Calculated properties

We ran r²SCAN with HSE06 band edges on the point defect Srᵢ in matlockite-type SrClF [#129] (remark: further charges may be stable) and found that its PL band width W(300 K) for hole capture by the +1 state is 0.55 eV.